Simulation summary

r2SCAN+rVV10 run on Pb(111)/N-terminated TaN(0001) (tungsten carbide structure) interface finished: separation work = 1.61 J/m2, effective work of adhesion min(W_sep, 2γ_metal) = 0.93 J/m2, Young–Dupré contact angle = 0 degrees, interlayer distance at the interface = 2.02 Å